{"compound": "orthorhombic Ti6NbGa", "space_group": "Amm2, orthorhombic", "method": "DFT-PBEsol", "incompressibility [GPa]": 125}